Computed values

crystal, space group, theory, result
Y2S, P63mc, DFT (LDA), unit cell volume (6 atoms) 146.5 Å³
ScInO3, R3c, r2SCAN+D3(BJ)-ATM, conventional cell volume (hexagonal axes) 364.6 Å³; number of formula units Z 6
Rb2ZrF6, P-3m1, BLYP, cell volume 174.5 Å³; number of atoms in the cell 9
Cu3(AsO4)2, P-1, DFT-r2SCAN, volume of the unit cell (Z = 1) 154.3 Å³